Formula & Space group & System & Theory & Remark & Result \\
\hline
MgCoCm$_{2}$O$_{6}$ & P2$_{1}$/c & - & r2SCAN+U shifted to the HSE06 gap & - & refractive index at long wavelengths 2.39; electronic permittivity 5.70; refractive index at 589 nm 2.57; birefringence at long wavelengths 0.036; birefringence at 589 nm 0.067; onset of direct absorption at 1 per μm 2.67 eV \\
Pt$_{2}$CuZn & Fm-3m & - & PET-OMAD-S (machine-learned potential) & - & volume 13.5 Å³ per atom \\
C12H12MnN10O2 & P21/c & - & hybrid DFT (HSE06) & - & calculated least direct gap 3.17 eV \\
NaGaTeS & I2$_{1}$2$_{1}$2$_{1}$ & - & r2SCAN+rVV10 shifted to the HSE06 gap & - & refractive index at 589 nm (along a) 2.54; refractive index at 589 nm (along b) 2.54; refractive index at 589 nm (along c) 2.49 \\
Al2Se2S & I41md & - & r2SCAN+rVV10 & - & volume 26.8 Å³ per atom \\
V$_{2}$SiO$_{7}$ & Pa-3 & - & DFT (r2SCAN) & - & formation energy -2.58 eV per atom \\
TlMgInCl$_{6}$ & P-31c & - & r2SCAN+rVV10 & - & energy above hull 16 meV/atom; cohesive energy 3.29 eV/atom; density 3.62 g/cm³; formation energy with spin-orbit coupling -1.641 eV/atom \\
Cs$_{2}$TlPu$_{3}$O$_{12}$ & C2/m & - & r2SCAN+U & - & magnetic moment 0.28 μB per atom \\
ordered Mg$_{0.5}$Cd$_{0.5}$O & I-42d & - & DFT (r2SCAN) & signs depend on the cell's orientation & electrons' part of the Pockels coefficient (r41) 1.78 pm/V; electrons' part of the Pockels coefficient (r63) 1.78 pm/V \\
ordered SrBr$_{1.5}$Cl$_{0.5}$ & C2/m & - & r2SCAN+rVV10 & - & volume 33.8 Å³ per atom \\
C$_{7}$H$_{9}$ClN$_{4}$O$_{4}$S & P-1 & - & r2SCAN + SOC & - & valence spin splitting 0.00 meV; valence spin splitting coefficient α 0.00 eV Å; conduction spin splitting 0.00 meV; conduction spin splitting coefficient α 0.00 eV Å \\
Na$_{2}$Cr$_{2}$VTe$_{6}$ & C2/m & - & r2SCAN+rVV10 & - & nearest neighbours (Cr–Te) 2.74 Å; nearest neighbours (V–Te) 2.75 Å; nearest neighbours (Na–Te) 3.17 Å \\
Cu2FeO4 & Imma & - & r2SCAN+U & - & nearest neighbours (Cu–O) 1.93 Å; nearest neighbours (Fe–O) 2.00 Å \\
MgCd3O4 & P-43m & Mg vacancy & r2SCAN with HSE06 band edges & further charges may be stable & unpaired electrons (charge +3) 1; unpaired electrons (charge +2) 2; unpaired electrons (charge +1) 1; unpaired electrons (charge -2) 0.00 \\
TmNpO$_{4}$ & R-3m & - & DFT (r2SCAN) & - & net moment without 4f moments 2 μB per formula unit; magnetisation without 4f moments 0.31 T \\
Zr$_{2}$Mn$_{6}$B & Fm-3m & ↑↑ spin arrangement & MVS & - & largest spin moment on one atom 2.836 μB \\